With PET-OMAD-S (machine-learned potential), we obtain for ZrSi2-type HfGe₂ a volume of the unit cell of 209.2 Å³ and a number of formula units Z of 4.
With PBEsol, we obtain for PrMnSi (P4/nmm) a volume of the unit cell of 107.7 Å³ and a number of formula units Z of 2.
Calculations on BaAg₂HfSe₄ (I222) with HSE06 yield a volume of the unit cell (16 atoms) of 458.3 Å³ and a volume per atom of 28.65 Å³.
With rev-vdW-DF2, we obtain for CdSiSe₂ (P6̄m2) a volume of the unit cell (8 atoms) of 203.1 Å³.